Computed values

Compound & Space group & Method & Unit cell volume (10 atoms) [Å³] & Volume per atom [Å³] \\
\hline
TiMgS$_3$ & P1, #1 & r²SCAN & 200.1 & 20.01 \\